First-principles data

According to r2SCAN+rVV10, Imm2 Cu2SnTe3(121) on Pmc21 ScAlN2(100) [wurtzite (11-20)] has a shortest distance across of 2.12 Å and an interface dipole of 2.63 eV.